Formula, Symmetry, Theory, Result
orthorhombic FeNi3B2, Fmm2, r2SCAN, ⟨q_Bader⟩(Fe) 0.57 e; ⟨q_Bader⟩(Ni) 0.04 e; ⟨q_Bader⟩(B) -0.34 e
rhombohedral ScCoRh2Ga4, R-3m, r2SCAN, ⟨q_Bader⟩(Sc) 1.55 e; ⟨q_Bader⟩(Co) -0.11 e; ⟨q_Bader⟩(Rh) -1.03 e; ⟨q_Bader⟩(Ga) 0.16 e
cubic silver(III) fluoride (AgF3), Im-3, r2SCAN, ⟨q_Bader⟩(Ag) 1.65 e; ⟨q_Bader⟩(F) -0.55 e
cubic palladium diantimonide (PdSb2), Pa-3, r2SCAN, ⟨q_Bader⟩(Pd) -0.53 e; ⟨q_Bader⟩(Sb) 0.27 e
tetragonal LaMg4In2, P42/mnm, r2SCAN, ⟨q_Bader⟩(La) 1.38 e; ⟨q_Bader⟩(Mg) 1.14 e; ⟨q_Bader⟩(In) -2.97 e
monoclinic SrNiSn, C2/m, r2SCAN, ⟨q_Bader⟩(Sr) 1.35 e; ⟨q_Bader⟩(Ni) -0.66 e; ⟨q_Bader⟩(Sn) -0.69 e
tetragonal Nb2Pd9Al, P4/mmm, r2SCAN, ⟨q_Bader⟩(Nb) 1.49 e; ⟨q_Bader⟩(Pd) -0.51 e; ⟨q_Bader⟩(Al) 1.57 e
orthorhombic Mo3RhB3, Cmcm, r2SCAN, ⟨q_Bader⟩(Mo) 0.83 e; ⟨q_Bader⟩(Rh) -0.66 e; ⟨q_Bader⟩(B) -0.61 e